When Pm-3m SrTiO3(100) on Cmcm MgTi2O5(001) is calculated with r²SCAN+rVV10 with HSE06 band edges, the valence offset (film less substrate) is 0.485 eV and the conduction offset (film less substrate) is -0.629 eV. We ran r²SCAN with HSE06's shift on amorphous Si44H33N23 at 2.154 g/cm³ (remark: a learned potential made the glass; this method failed a lab check: refractive index) and found that its refractive index at 633 nm is 2.593. When WMoRuRh (space group P4/mmm) (4 + 4 superlattice) is calculated with r2SCAN, the density of states within about 0.4 eV of the Fermi level is 0.758 states/eV per atom. We ran r²SCAN+rVV10 on monoclinic Sn<sub>4</sub>SiSe<sub>6</sub> (space group Cc) and found that its energy above hull is 105 meV/atom, its cohesive energy is 3.55 eV/atom, its density is 4.88 g/cm³ and its formation energy with spin-orbit coupling is -0.372 eV/atom. We ran LDA on tetragonal SnAlCuSe<sub>4</sub> (space group I-4) (under biaxial strain of -2% in the (001) plane) and found that its lowest optical phonon at the zone centre (negative if imaginary) is 67.09 cm⁻¹. When tetragonal Pd<sub>2</sub>Rh<sub>4</sub>Hf<sub>2</sub>B (space group I4/mmm) is calculated with r2SCAN, the resistivity times mean free path along worst axis is 24.8 ×10⁻¹⁶ Ω m². We ran r2SCAN on trigonal Zn<sub>6</sub>IrSr<sub>2</sub> (space group P-3m1) and found that its colour CIELAB (L*) is 82, its colour CIELAB (a*) is 0.00, its colour CIELAB (b*) is 2 and its colour CIELAB (C*) is 2. We ran MS0 on tetragonal SnSr<sub>2</sub>BaO (space group P4/mmm) and found that its volume is 29 Å³ per atom. We ran r2SCAN on rhombohedral SnPd<sub>2</sub>Sc<sub>2</sub> (space group R-3m) and found that its nearest neighbours (Sc–Pd) is 2.74 Å and its nearest neighbours (Pd–Sn) is 2.89 Å. When tetragonal Ru<sub>2</sub>FeTa<sub>3</sub> (space group P4/mmm) is calculated with r2SCAN, the calculated band gap is 0.0 eV. When Mo3Ge on InGaAs2(001) is calculated with r2SCAN, the interface energy is 1.06 J/m². When Ca2P2Se6 (space group P21/c) is calculated with r2SCAN, the calculated band gap is 2.6 eV. We ran r²SCAN+SOC on holes in tetragonal AgYSe<sub>2</sub> (space group P-42<sub>1</sub>m) and found that its highest power factor over relaxation time (with a coefficient of at least 100 microvolt per K, 300 K) is 3.0 ×10¹⁰ W/(m K² s) and its highest power factor over relaxation time (with a coefficient of at least 100 microvolt per K, 600 K) is 8.9 ×10¹⁰ W/(m K² s). When Nb(S2)(P2S6) (space group Cmce) is calculated with r²SCAN+rVV10, the field gradient Vzz (Nb) is 4.26 ×10²¹ V/m², the field gradient's asymmetry (Nb) is 0.62, the quadrupole coupling size (Nb) is 33.0 MHz, the highest NQR line (Nb) is 5.32 MHz, the field gradient Vzz (P) is -3.04 ×10²¹ V/m² and the field gradient's asymmetry (P) is 0.58. When triclinic TaMg<sub>2</sub>O<sub>4</sub> (space group P1) is calculated with r2SCAN, the density is 6.17 g/cm³, the energy above competing phases is 91 meV/atom and the cohesive energy is 6.15 eV/atom. We ran r2SCAN on BaCuCrSe3 (space group Cmcm) and found that its volume is 23 Å³ per atom.